Computed values

When Sr8Pd5Pt in I-4 is calculated with r2SCAN, the nearest neighbours (Sr–Pt) is 3.05 Å and the nearest neighbours (Sr–Pd) is 3.06 Å.

We ran r2SCAN+rVV10 on ZrP2O6F2 in P-3m1, no. 164 and found that its nearest neighbours (P–O) is 1.51 Å, its nearest neighbours (P–F) is 1.55 Å and its nearest neighbours (Zr–O) is 2.07 Å.